Computed values

Task: estimate the LDA result for PbTiTe3 [Amm2].
Answer: unit-cell volume (10 atoms) 309.1 Å³